DFT results

r2SCAN run on TbZrVO6 in P-1, no spin finished: volume = 11.8 Å³/atom
r2SCAN run on CsRbK2I4 (cesium rubidium potassium iodide) in #10, under an applied pressure of 4 GPa finished: volume = 40.1 Å³/atom
r2SCAN run on chalcopyrite CdSnP2 finished: volume = 25.5 Å³/atom
r2SCAN+rVV10 run on Sr2InGaN (strontium indium gallium nitride) in #11 finished: volume = 25.6 Å³/atom
r2SCAN+U run on NaPb2MnF11 (sodium lead manganese fluoride) in #12 finished: volume = 15.2 Å³/atom
r2SCAN run on Sc7BiO4S8 in I4mm finished: volume = 17.9 Å³/atom
r2SCAN run on CaBi2O4 in R3m finished: volume = 17.3 Å³/atom
r2SCAN run on Sc2InGaN4 (scandium indium gallium nitride) in #10, under biaxial strain of +1.6% in the (001) plane finished: volume = 11.6 Å³/atom
r2SCAN run on Hf2ON2 in P1 finished: volume = 12.7 Å³/atom
r2SCAN run on Ti2Rh5P (titanium rhodium phosphide) in #55 finished: volume = 13.6 Å³/atom
r2SCAN+rVV10 run on Sr2AcPaAs4 in P2/m finished: volume = 29.8 Å³/atom
r2SCAN run on Fe6AlSi5 in Immm finished: volume = 10.3 Å³/atom
r2SCAN run on VxNi1−xB (x = 0.233) in #63, configurationally random alloy finished: volume = 8.2 Å³/atom
PET-MAD-S 1.6 (machine-learned potential) run on RbPN2 in #227 finished: volume = 13.1 Å³/atom
r2SCAN run on NpCd11 intermetallic in #221 finished: volume = 22.5 Å³/atom
r2SCAN run on Gd6Co2Al intermetallic in #71 finished: volume = 25.7 Å³/atom
r2SCAN run on RuPSe in #14 finished: volume = 16.6 Å³/atom
r2SCAN run on YPd4Cu2Cd intermetallic in #166 finished: volume = 16.1 Å³/atom
r2SCAN run on Au5Zn4Bi intermetallic in #123 finished: volume = 17.4 Å³/atom
r2SCAN run on Ni12Si (nickel silicide) in #204 finished: volume = 10.8 Å³/atom
r2SCAN run on Cs2SrZnI2Br4 in I4/mmm finished: volume = 38.5 Å³/atom
PBEsol run on Li2Zn2AsP in #8 finished: volume = 15.5 Å³/atom
rev-vdW-DF2 run on Mg2HgZn2S5 (magnesium mercury zinc sulfide) in #119, under an applied pressure of 1.5 GPa finished: volume = 22.1 Å³/atom
r2SCAN run on Pd8PTe2 in #12 finished: volume = 16.5 Å³/atom